With r2SCAN+rVV10, we obtain for CdInPS [R3m, #160] a mean linear expansion coefficient α at 1000 K of 5.3 ×10⁻⁶ K⁻¹ and a mean linear expansion coefficient α at 1300 K of 5.3 ×10⁻⁶ K⁻¹. Calculations on GaSb with r2SCAN+rVV10 yield a mean linear expansion coefficient α at 100 K of 3.4 ×10⁻⁶ K⁻¹, a mean linear expansion coefficient α at 200 K of 5.7 ×10⁻⁶ K⁻¹, a mean linear expansion coefficient α at 300 K of 6.4 ×10⁻⁶ K⁻¹, a mean linear expansion coefficient α at 400 K of 6.6 ×10⁻⁶ K⁻¹, a mean linear expansion coefficient α at 500 K of 6.7 ×10⁻⁶ K⁻¹ and a mean linear expansion coefficient α at 700 K of 6.8 ×10⁻⁶ K⁻¹. Experimentally, it has a linear thermal expansion coefficient of 6.9 10⁻⁶/K (zincblende, 300 K). Calculations on Mg3Ti2Al18 [Fd-3m] with r2SCAN yield a mean linear expansion coefficient α at 100 K of 7.8 ×10⁻⁶ K⁻¹, a mean linear expansion coefficient α at 200 K of 13.1 ×10⁻⁶ K⁻¹, a mean linear expansion coefficient α at 300 K of 14.8 ×10⁻⁶ K⁻¹, a mean linear expansion coefficient α at 400 K of 15.5 ×10⁻⁶ K⁻¹, a mean linear expansion coefficient α at 500 K of 15.8 ×10⁻⁶ K⁻¹ and a mean linear expansion coefficient α at 700 K of 16.2 ×10⁻⁶ K⁻¹. Calculations on rock-salt HfN [Fm3̄m, #225] with r2SCAN yield a mean linear expansion coefficient α at 1000 K of 8.4 ×10⁻⁶ K⁻¹ and a mean linear expansion coefficient α at 1300 K of 8.5 ×10⁻⁶ K⁻¹. Calculations on Al₄As₄SeZn [R3m, #160] with r2SCAN yield a mean linear expansion coefficient α at 100 K of 1.4 ×10⁻⁶ K⁻¹, a mean linear expansion coefficient α at 200 K of 4.1 ×10⁻⁶ K⁻¹, a mean linear expansion coefficient α at 300 K of 5.2 ×10⁻⁶ K⁻¹, a mean linear expansion coefficient α at 400 K of 5.6 ×10⁻⁶ K⁻¹, a mean linear expansion coefficient α at 500 K of 5.8 ×10⁻⁶ K⁻¹ and a mean linear expansion coefficient α at 700 K of 6.0 ×10⁻⁶ K⁻¹. Calculations on CaSnO3 [Pnma] with r2SCAN yield a mean linear expansion coefficient α at 100 K of 3.2 ×10⁻⁶ K⁻¹, a mean linear expansion coefficient α at 200 K of 6.4 ×10⁻⁶ K⁻¹, a mean linear expansion coefficient α at 300 K of 8.0 ×10⁻⁶ K⁻¹, a mean linear expansion coefficient α at 400 K of 8.8 ×10⁻⁶ K⁻¹, a mean linear expansion coefficient α at 500 K of 9.3 ×10⁻⁶ K⁻¹ and a mean linear expansion coefficient α at 700 K of 9.7 ×10⁻⁶ K⁻¹. Calculations on SrCaSn [Pnma] with r2SCAN yield a mean linear expansion coefficient α at 1000 K of 15.9 ×10⁻⁶ K⁻¹. With r2SCAN, we obtain for rutile GeO2 [P42/mnm] a mean linear expansion coefficient α at 100 K of 1.4 ×10⁻⁶ K⁻¹, a mean linear expansion coefficient α at 200 K of 3.8 ×10⁻⁶ K⁻¹, a mean linear expansion coefficient α at 300 K of 5.3 ×10⁻⁶ K⁻¹, a mean linear expansion coefficient α at 400 K of 6.2 ×10⁻⁶ K⁻¹, a mean linear expansion coefficient α at 500 K of 6.8 ×10⁻⁶ K⁻¹ and a mean linear expansion coefficient α at 700 K of 7.3 ×10⁻⁶ K⁻¹. Measurements on it find a linear thermal expansion coefficient of 4.51 10⁻⁶/K (tetragonal, 300 K, directional average). Calculations on In2GeSe [I-42d] with r2SCAN+rVV10 yield a mean linear expansion coefficient α at 100 K of 3.8 ×10⁻⁶ K⁻¹, a mean linear expansion coefficient α at 200 K of 6.2 ×10⁻⁶ K⁻¹, a mean linear expansion coefficient α at 300 K of 6.8 ×10⁻⁶ K⁻¹, a mean linear expansion coefficient α at 400 K of 7.1 ×10⁻⁶ K⁻¹, a mean linear expansion coefficient α at 500 K of 7.2 ×10⁻⁶ K⁻¹ and a mean linear expansion coefficient α at 700 K of 7.3 ×10⁻⁶ K⁻¹. With r2SCAN, we obtain for PdTa [P4/nmm, #129] a mean linear expansion coefficient α at 1000 K of 7.6 ×10⁻⁶ K⁻¹ and a mean linear expansion coefficient α at 1300 K of 7.7 ×10⁻⁶ K⁻¹. Calculations on Fe2Al9 [P21/c] with r2SCAN yield a mean linear expansion coefficient α at 100 K of 9.2 ×10⁻⁶ K⁻¹, a mean linear expansion coefficient α at 200 K of 14.1 ×10⁻⁶ K⁻¹, a mean linear expansion coefficient α at 300 K of 15.6 ×10⁻⁶ K⁻¹, a mean linear expansion coefficient α at 400 K of 16.2 ×10⁻⁶ K⁻¹, a mean linear expansion coefficient α at 500 K of 16.5 ×10⁻⁶ K⁻¹ and a mean linear expansion coefficient α at 700 K of 16.7 ×10⁻⁶ K⁻¹. With r2SCAN+rVV10, we obtain for SrGa2Se4 [Cccm] a mean linear expansion coefficient α at 1000 K of 14.1 ×10⁻⁶ K⁻¹. With r2SCAN, we obtain for Al₅Gd₃O₁₂ garnet a mean linear expansion coefficient α at 100 K of 2.3 ×10⁻⁶ K⁻¹, a mean linear expansion coefficient α at 200 K of 4.9 ×10⁻⁶ K⁻¹, a mean linear expansion coefficient α at 300 K of 6.5 ×10⁻⁶ K⁻¹, a mean linear expansion coefficient α at 400 K of 7.3 ×10⁻⁶ K⁻¹, a mean linear expansion coefficient α at 500 K of 7.8 ×10⁻⁶ K⁻¹ and a mean linear expansion coefficient α at 700 K of 8.3 ×10⁻⁶ K⁻¹. Calculations on AlNOZn [Pmc2₁, #26] with r2SCAN yield a mean linear expansion coefficient α at 1000 K of 7.3 ×10⁻⁶ K⁻¹ and a mean linear expansion coefficient α at 1300 K of 7.4 ×10⁻⁶ K⁻¹. With r2SCAN, we obtain for Cu2In2O5 [Pna21] a mean linear expansion coefficient α at 1000 K of 7.6 ×10⁻⁶ K⁻¹ and a mean linear expansion coefficient α at 1300 K of 7.7 ×10⁻⁶ K⁻¹. With r2SCAN, we obtain for CZn₃Zr₃ [Fd3̄m, #227] a mean linear expansion coefficient α at 1000 K of 11.2 ×10⁻⁶ K⁻¹ and a mean linear expansion coefficient α at 1300 K of 11.4 ×10⁻⁶ K⁻¹.